DFT results

Stillinger-Weber (force field) run on Cd4SSe2Te in Pm finished: volume of the conventional unit cell = 227.2 Å³, number of formula units Z = 1, volume per atom = 28.40 Å³